Calculated properties

r2SCAN+rVV10 gives Ag2Sb3Sr3 [Cmcm] a spectral reflectance R(λ) at 450 nm of 44 %, a spectral reflectance R(λ) at 550 nm of 35 %, a spectral reflectance R(λ) at 633 nm of 36 % and a spectral reflectance R(λ) at 650 nm of 36 %. r2SCAN gives CaCu2Zn3 [P6/mmm] a rigidity modulus of 39.5 GPa, a Young's modulus E of 103 GPa, a lateral contraction ratio ν of 0.30, a crystal density of 6.26 g/cm³, a bulk modulus −V(∂P/∂V) of 84.2 GPa and a Ranganathan–Ostoja-Starzewski anisotropy index of 0.06. r2SCAN gives BaWCu2 [Pmmn] a formation enthalpy of 0.07 eV atom⁻¹. r2SCAN+rVV10 gives YScTe2 [R3m] a net magnetization of 0.00 μ_B/atom. r2SCAN predicts that Cu4Co5Se8 [P4/mmm] has a calculated electronic band gap of 0.00 eV. r2SCAN+rVV10 gives ML WSSe (S side down) supported on IrO2(110) a work per unit area to rigidly separate the interface of 0.652 J/m², an interfacial spacing of 2.06 Å, a WF of the contact of 6.06 eV and a change in vacuum level upon adsorption of the 2D material of -1.47 eV. r2SCAN+rVV10 with HSE06 band edges predicts that BaSe(100) (Fm-3m) with a GaF3(10-11) (R-3c) overlayer, fit 2 has a valence band offset of GaF3 with respect to BaSe of -5.79 eV and a conduction band offset of GaF3 with respect to BaSe of -0.699 eV. rev-vdW-DF2 gives Al2Ga6S5Se2Te [Cm] a mean Te–neighbor distance (3 nearest neighbors) of 2.615 Å and a mean S–neighbor distance (3 nearest neighbors) of 2.379 Å. r2SCAN gives As4W5 [I4/m] (remark: metallic, and in good metals electrons carry most of the heat) a Pugh's ratio B/G of 1.84, a longitudinal wave speed c_L of 4.88 km s⁻¹, a transverse wave speed c_T of 2.74 km s⁻¹, a mean sound velocity v_m of 3.05 km s⁻¹, a characteristic Debye temperature Θ of 354 K and a minimum lattice thermal conductivity of 0.87 W/mK. PET-OMat-S (machine-learned potential) gives Ag3BaSc2 [P4/mmm] (remark: without LO-TO splitting) a highest optical phonon frequency at Γ of 187 cm-1. r2SCAN+rVV10 gives scandium(III) telluride [C2/m] an energy above the hull (EAH) of 0.0 meV per atom, a cohesive energy of 4.63 eV atom⁻¹, a crystal density of 5.29 g/cm³ and a formation energy E_f calculated with spin–orbit coupling (SOC) of -1.432 eV atom⁻¹. Experimentally, Sc2Te3 (phase not stated) has a cohesive energy of 4.38 eV per atom (heats of formation) and a density of 5.29 g/cm³. r2SCAN+rVV10 with HSE06 band edges gives a vacant H site in C4H2Cl2N4O2 [C2/c] (8f site, fractional coordinates 0.1, 0.07, 0.01) a zero-phonon line energy E_ZPL for capture of a hole by the defect with charge 0 of 1.94 eV and a lattice relaxation energy for hole capture by the 0 charge state of 2.39 eV.